First-principles data

orthorhombic AgScTiS4 (Imma) was studied in DFT (r2SCAN), where its mean on site force constant (Ag) equals 66 N/m, its mean on site force constant (Sc) equals 126 N/m, its mean on site force constant (Ti) equals 113 N/m and its mean on site force constant (S) equals 126 N/m.
hexagonal Ba3GaN3 (P63/m) was studied in DFT (r2SCAN), where its mean on site force constant (Ba) equals 85 N/m, its mean on site force constant (Ga) equals 260 N/m and its mean on site force constant (N) equals 122 N/m.
monoclinic MnAl2Se2S2 (C2) was studied in DFT (r2SCAN), where its mean on site force constant (Mn) equals 103 N/m, its mean on site force constant (Al) equals 189 N/m, its mean on site force constant (Se) equals 137 N/m and its mean on site force constant (S) equals 147 N/m.
monoclinic NaCrGe2O6 (C2/c) was studied in r2SCAN+U, where its mean on site force constant (Na) equals 52 N/m, its mean on site force constant (Cr) equals 344 N/m, its mean on site force constant (Ge) equals 591 N/m and its mean on site force constant (O) equals 279 N/m.
Within r2SCAN+U, orthorhombic TbVO3 is found to have a mean on site force constant (Tb) of 224 N/m, a mean on site force constant (V) of 333 N/m and a mean on site force constant (O) of 197 N/m.
Within r2SCAN+rVV10, monoclinic ordered ZnSnSb0.5As1.5 (C2) is found to have a mean on site force constant (Zn) of 99 N/m, a mean on site force constant (Sn) of 160 N/m, a mean on site force constant (Sb) of 148 N/m and a mean on site force constant (As) of 150 N/m.
K2TiO3 (Cmcm) was studied in DFT (r2SCAN), where its mean on site force constant (K) equals 47 N/m, its mean on site force constant (Ti) equals 496 N/m and its mean on site force constant (O) equals 189 N/m.
orthorhombic In5S5Br (Pmn21) was studied in DFT (r2SCAN), where its mean on site force constant (In) equals 100 N/m, its mean on site force constant (S) equals 108 N/m and its mean on site force constant (Br) equals 48 N/m.
Within DFT (r2SCAN), Zn3(AsO4)2 (P21/c) is found to have a mean on site force constant (Zn) of 159 N/m, a mean on site force constant (As) of 784 N/m and a mean on site force constant (O) of 268 N/m.
Within DFT (r2SCAN), orthorhombic SrSi2B2O8 (Pnma) is found to have a mean on site force constant (Sr) of 111 N/m, a mean on site force constant (Si) of 779 N/m, a mean on site force constant (B) of 485 N/m and a mean on site force constant (O) of 391 N/m.
Ga4Cr2O9 (P-3c1) was studied in r2SCAN+U, where its mean on site force constant (Ga) equals 273 N/m, its mean on site force constant (Cr) equals 381 N/m and its mean on site force constant (O) equals 245 N/m.
Within r2SCAN+U, trigonal Na14Mn2O9 (P-3) is found to have a mean on site force constant (Na) of 68 N/m, a mean on site force constant (Mn) of 165 N/m and a mean on site force constant (O) of 110 N/m.
Within r2SCAN+rVV10, TlSe-type TlInTe2 is found to have a mean on site force constant (Tl) of 19 N/m, a mean on site force constant (In) of 107 N/m and a mean on site force constant (Te) of 78 N/m.
CaMnGe2O6 (C2/c) was studied in r2SCAN+U, where its mean on site force constant (Ca) equals 116 N/m, its mean on site force constant (Mn) equals 148 N/m, its mean on site force constant (Ge) equals 571 N/m and its mean on site force constant (O) equals 246 N/m.
Within r2SCAN+rVV10, AuS (C2/m) is found to have a mean on site force constant (Au) of 178 N/m and a mean on site force constant (S) of 174 N/m.
Within DFT (r2SCAN), monoclinic LiSmP4O12 (C2/c) is found to have a mean on site force constant (Li) of 69 N/m, a mean on site force constant (Sm) of 215 N/m, a mean on site force constant (P) of 1042 N/m and a mean on site force constant (O) of 393 N/m.